HSE06 + spin-orbit coupling gives electrons in Cu2In2TeS3 (C2) a Seebeck coefficient at room temperature and a carrier concentration of 1e+18 cm⁻³ of -238 uV/K, a Seebeck coefficient at room temperature and a carrier concentration of 1e+19 cm⁻³ of -86 uV/K and a Seebeck coefficient at room temperature and a carrier concentration of 1e+20 cm⁻³ of -25 uV/K. r2SCAN + spin-orbit coupling gives electrons in As2Se3 (C2/m) (remark: The undoped crystal's own electrons and holes change the coefficient by 10 μV/K or more up to 10¹⁹ per cm³ at 900 K, and the second set's often at heavier doping and lower temperature too. Those values hang on the gap, and on giving electrons and holes the same relaxation time. r2SCAN usually makes a gap too narrow. HSE06 gives these bands a gap of 1.03 eV) a Seebeck coefficient at room temperature and a carrier concentration of 1e+18 cm⁻³ of -442 uV/K, a Seebeck coefficient at room temperature and a carrier concentration of 1e+19 cm⁻³ of -247 uV/K, a Seebeck coefficient at room temperature and a carrier concentration of 1e+20 cm⁻³ of -84 uV/K and a Seebeck coefficient at room temperature and a carrier concentration of 1e+21 cm⁻³ of -37 uV/K. HSE06 + spin-orbit coupling gives hole-type charge carriers in Cs<sub>2</sub>HfF<sub>6</sub> (caesium hexafluorohafnate) (No. 164) (remark: The holes are so heavy that they may hop rather than move in bands, which the calculation assumes) a Seebeck coefficient at room temperature and a carrier concentration of 1e+18 cm⁻³ of 764 uV/K, a Seebeck coefficient at room temperature and a carrier concentration of 1e+19 cm⁻³ of 566 uV/K, a Seebeck coefficient at room temperature and a carrier concentration of 1e+20 cm⁻³ of 370 uV/K and a Seebeck coefficient at room temperature and a carrier concentration of 1e+21 cm⁻³ of 191 uV/K. r2SCAN + spin-orbit coupling gives mobile electrons in YBa<sub>3</sub>B<sub>9</sub>O<sub>18</sub> (No. 176) a Seebeck coefficient at room temperature and a carrier concentration of 1e+18 cm⁻³ of -416 uV/K and a Seebeck coefficient at room temperature and a carrier concentration of 1e+19 cm⁻³ of -223 uV/K. r2SCAN + spin-orbit coupling predicts that hole-type charge carriers in Sn<sub>2</sub>Ca<sub>3</sub>Sr (No. 26) (remark: The undoped crystal's own electrons and holes change the coefficient by 10 μV/K or more up to 10¹⁸ per cm³ at 600 K and up to 10¹⁹ at 900 K, and the second set's often at heavier doping and lower temperature too. Those values, of which some even have their sign reversed, hang on the gap, and on giving electrons and holes the same relaxation time. r2SCAN usually makes a gap too narrow. HSE06 gives these bands a gap of 0.57 eV) has a Seebeck coefficient at room temperature and a carrier concentration of 1e+18 cm⁻³ of 450 uV/K, a Seebeck coefficient at room temperature and a carrier concentration of 1e+19 cm⁻³ of 257 uV/K, a Seebeck coefficient at room temperature and a carrier concentration of 1e+20 cm⁻³ of 98 uV/K and a Seebeck coefficient at room temperature and a carrier concentration of 1e+21 cm⁻³ of 23 uV/K. r2SCAN + spin-orbit coupling predicts that mobile electrons in Ga<sub>5</sub>As<sub>3</sub>S<sub>3</sub> (No. 25) has a Seebeck coefficient at room temperature and a carrier concentration of 1e+18 cm⁻³ of -271 uV/K, a Seebeck coefficient at room temperature and a carrier concentration of 1e+19 cm⁻³ of -122 uV/K and a Seebeck coefficient at room temperature and a carrier concentration of 1e+20 cm⁻³ of -51 uV/K. HSE06 + spin-orbit coupling predicts that mobile electrons in SrHBr (strontium hydride bromide) (No. 129) has a Seebeck coefficient at room temperature and a carrier concentration of 1e+18 cm⁻³ of -412 uV/K, a Seebeck coefficient at room temperature and a carrier concentration of 1e+19 cm⁻³ of -221 uV/K, a Seebeck coefficient at room temperature and a carrier concentration of 1e+20 cm⁻³ of -73 uV/K and a Seebeck coefficient at room temperature and a carrier concentration of 1e+21 cm⁻³ of -34 uV/K. HSE06 + spin-orbit coupling gives mobile electrons in InYSeS (No. 187) a Seebeck coefficient at room temperature and a carrier concentration of 1e+18 cm⁻³ of -443 uV/K, a Seebeck coefficient at room temperature and a carrier concentration of 1e+19 cm⁻³ of -259 uV/K, a Seebeck coefficient at room temperature and a carrier concentration of 1e+20 cm⁻³ of -148 uV/K and a Seebeck coefficient at room temperature and a carrier concentration of 1e+21 cm⁻³ of -69 uV/K. r2SCAN + spin-orbit coupling gives electrons in YInO3 (Pnma) a Seebeck coefficient at room temperature and a carrier concentration of 1e+18 cm⁻³ of -374 uV/K, a Seebeck coefficient at room temperature and a carrier concentration of 1e+19 cm⁻³ of -186 uV/K and a Seebeck coefficient at room temperature and a carrier concentration of 1e+20 cm⁻³ of -56 uV/K. HSE06 + spin-orbit coupling gives hole-type charge carriers in RhNbSi (No. 62) a Seebeck coefficient at room temperature and a carrier concentration of 1e+18 cm⁻³ of 9 uV/K, a Seebeck coefficient at room temperature and a carrier concentration of 1e+19 cm⁻³ of 9 uV/K, a Seebeck coefficient at room temperature and a carrier concentration of 1e+20 cm⁻³ of 10 uV/K and a Seebeck coefficient at room temperature and a carrier concentration of 1e+21 cm⁻³ of 9 uV/K. r2SCAN + spin-orbit coupling gives hole-type charge carriers in BiAs<sub>3</sub>S<sub>6</sub> (No. 11) (remark: The undoped crystal's own electrons and holes change the coefficient by 10 μV/K or more up to 10¹⁹ per cm³ at 900 K, and the second set's often at heavier doping and lower temperature too. Those values hang on the gap, and on giving electrons and holes the same relaxation time. r2SCAN usually makes a gap too narrow. HSE06 gives these bands a gap of 1.26 eV) a Seebeck coefficient at room temperature and a carrier concentration of 1e+18 cm⁻³ of 577 uV/K, a Seebeck coefficient at room temperature and a carrier concentration of 1e+19 cm⁻³ of 380 uV/K, a Seebeck coefficient at room temperature and a carrier concentration of 1e+20 cm⁻³ of 189 uV/K and a Seebeck coefficient at room temperature and a carrier concentration of 1e+21 cm⁻³ of 28 uV/K. HSE06 + spin-orbit coupling predicts that positive charge carriers (holes) in Ba1 P2 Sr1 Zn1 (Cmc21, no. 36) has a Seebeck coefficient at room temperature and a carrier concentration of 1e+18 cm⁻³ of 418 uV/K, a Seebeck coefficient at room temperature and a carrier concentration of 1e+19 cm⁻³ of 232 uV/K, a Seebeck coefficient at room temperature and a carrier concentration of 1e+20 cm⁻³ of 118 uV/K and a Seebeck coefficient at room temperature and a carrier concentration of 1e+21 cm⁻³ of 46 uV/K. HSE06 + spin-orbit coupling gives mobile electrons in SrTe<sub>2</sub> (No. 140) a Seebeck coefficient at room temperature and a carrier concentration of 1e+18 cm⁻³ of -589 uV/K, a Seebeck coefficient at room temperature and a carrier concentration of 1e+19 cm⁻³ of -392 uV/K, a Seebeck coefficient at room temperature and a carrier concentration of 1e+20 cm⁻³ of -209 uV/K and a Seebeck coefficient at room temperature and a carrier concentration of 1e+21 cm⁻³ of -89 uV/K. r2SCAN + spin-orbit coupling predicts that holes in Pb2O(CO3) (P212121) has a Seebeck coefficient at room temperature and a carrier concentration of 1e+18 cm⁻³ of 646 uV/K, a Seebeck coefficient at room temperature and a carrier concentration of 1e+19 cm⁻³ of 448 uV/K, a Seebeck coefficient at room temperature and a carrier concentration of 1e+20 cm⁻³ of 254 uV/K and a Seebeck coefficient at room temperature and a carrier concentration of 1e+21 cm⁻³ of 88 uV/K. r2SCAN + spin-orbit coupling gives holes in Ga4BiAs3 (Amm2) (remark: The undoped crystal's own electrons and holes change the coefficient by 10 μV/K or more up to 10¹⁹ per cm³ at 300 K, up to 10²⁰ at 600 K and up to 10²⁰ at 900 K, and the second set's often at heavier doping and lower temperature too. Those values, of which some even have their sign reversed, hang on the overlap, and on giving electrons and holes the same relaxation time. r2SCAN can close a real gap. HSE06 gives these bands a gap of 0.04 eV) a Seebeck coefficient at room temperature and a carrier concentration of 1e+18 cm⁻³ of 13 uV/K, a Seebeck coefficient at room temperature and a carrier concentration of 1e+19 cm⁻³ of 74 uV/K, a Seebeck coefficient at room temperature and a carrier concentration of 1e+20 cm⁻³ of 66 uV/K and a Seebeck coefficient at room temperature and a carrier concentration of 1e+21 cm⁻³ of 16 uV/K. r2SCAN + spin-orbit coupling gives holes in defect chalcopyrite ZnGa2Se4 (I-4) a Seebeck coefficient at room temperature and a carrier concentration of 1e+18 cm⁻³ of 536 uV/K, a Seebeck coefficient at room temperature and a carrier concentration of 1e+19 cm⁻³ of 340 uV/K, a Seebeck coefficient at room temperature and a carrier concentration of 1e+20 cm⁻³ of 163 uV/K and a Seebeck coefficient at room temperature and a carrier concentration of 1e+21 cm⁻³ of 58 uV/K. HSE06 + spin-orbit coupling gives holes in Ag2CdSiSe2S2 (C2) a Seebeck coefficient at room temperature and a carrier concentration of 1e+18 cm⁻³ of 569 uV/K, a Seebeck coefficient at room temperature and a carrier concentration of 1e+19 cm⁻³ of 372 uV/K, a Seebeck coefficient at room temperature and a carrier concentration of 1e+20 cm⁻³ of 184 uV/K and a Seebeck coefficient at room temperature and a carrier concentration of 1e+21 cm⁻³ of 61 uV/K. r2SCAN + spin-orbit coupling predicts that hole-type charge carriers in rhombohedral cesium tribromogermanate has a Seebeck coefficient at room temperature and a carrier concentration of 1e+18 cm⁻³ of 244 uV/K, a Seebeck coefficient at room temperature and a carrier concentration of 1e+19 cm⁻³ of 89 uV/K and a Seebeck coefficient at room temperature and a carrier concentration of 1e+20 cm⁻³ of 28 uV/K. HSE06 + spin-orbit coupling predicts that hole-type charge carriers in Al<sub>3</sub>YO<sub>6</sub> (No. 15) has a Seebeck coefficient at room temperature and a carrier concentration of 1e+18 cm⁻³ of 663 uV/K, a Seebeck coefficient at room temperature and a carrier concentration of 1e+19 cm⁻³ of 465 uV/K, a Seebeck coefficient at room temperature and a carrier concentration of 1e+20 cm⁻³ of 269 uV/K and a Seebeck coefficient at room temperature and a carrier concentration of 1e+21 cm⁻³ of 93 uV/K. r2SCAN + spin-orbit coupling predicts that holes in MgBeSi2As4 (I-4) has a Seebeck coefficient at room temperature and a carrier concentration of 1e+18 cm⁻³ of 498 uV/K, a Seebeck coefficient at room temperature and a carrier concentration of 1e+19 cm⁻³ of 304 uV/K, a Seebeck coefficient at room temperature and a carrier concentration of 1e+20 cm⁻³ of 140 uV/K and a Seebeck coefficient at room temperature and a carrier concentration of 1e+21 cm⁻³ of 54 uV/K. r2SCAN + spin-orbit coupling gives hole-type charge carriers in C<sub>2</sub>H<sub>6</sub>BiN<sub>9</sub>OS (No. 2) a Seebeck coefficient at room temperature and a carrier concentration of 1e+18 cm⁻³ of 653 uV/K, a Seebeck coefficient at room temperature and a carrier concentration of 1e+19 cm⁻³ of 455 uV/K, a Seebeck coefficient at room temperature and a carrier concentration of 1e+20 cm⁻³ of 258 uV/K and a Seebeck coefficient at room temperature and a carrier concentration of 1e+21 cm⁻³ of 74 uV/K. HSE06 + spin-orbit coupling predicts that hole-type charge carriers in Mg<sub>2</sub>Ge<sub>2</sub>As<sub>3</sub>P (No. 5) has a Seebeck coefficient at room temperature and a carrier concentration of 1e+18 cm⁻³ of 377 uV/K, a Seebeck coefficient at room temperature and a carrier concentration of 1e+19 cm⁻³ of 205 uV/K, a Seebeck coefficient at room temperature and a carrier concentration of 1e+20 cm⁻³ of 112 uV/K and a Seebeck coefficient at room temperature and a carrier concentration of 1e+21 cm⁻³ of 46 uV/K. r2SCAN + spin-orbit coupling predicts that hole-type charge carriers in TiBa<sub>2</sub>OF<sub>6</sub> (No. 9) has a Seebeck coefficient at room temperature and a carrier concentration of 1e+18 cm⁻³ of 692 uV/K, a Seebeck coefficient at room temperature and a carrier concentration of 1e+19 cm⁻³ of 493 uV/K, a Seebeck coefficient at room temperature and a carrier concentration of 1e+20 cm⁻³ of 293 uV/K and a Seebeck coefficient at room temperature and a carrier concentration of 1e+21 cm⁻³ of 80 uV/K. r2SCAN + spin-orbit coupling gives hole-type charge carriers in RhLaTeO<sub>6</sub> (No. 163) (remark: The holes are so heavy that they may hop rather than move in bands, which the calculation assumes) a Seebeck coefficient at room temperature and a carrier concentration of 1e+18 cm⁻³ of 830 uV/K, a Seebeck coefficient at room temperature and a carrier concentration of 1e+19 cm⁻³ of 632 uV/K, a Seebeck coefficient at room temperature and a carrier concentration of 1e+20 cm⁻³ of 433 uV/K and a Seebeck coefficient at room temperature and a carrier concentration of 1e+21 cm⁻³ of 232 uV/K.